Simulation summary

TlAlW2O8 (P-3m1) / r2SCAN / mean electron mass: 4.10 electron masses
gallogermanate bromide sodalite (Na4Ga3Ge3O12Br) / r2SCAN / mean electron mass: 0.45 electron masses